crystal & symmetry & method & result \\
\hline
N2 Sc1 Ti1 & I41/amd, tetragonal & r2SCAN & cell volume 165.0 Å³; number of atoms in the cell 16; volume per atom 10.31 Å³ \\
K2AsF5 & I4mm & PET-MAD-S 1.6 (machine-learned potential) & cell volume (16 atoms) 267.1 Å³ \\